{"compound": "trigonal Mg2Ag9Al4", "space_group": "P-3m1", "method": "r²SCAN", "wavelength of the dip in reflectivity [nm]": 650, "reflectivity at the bottom of the spectral dip [%]": 60}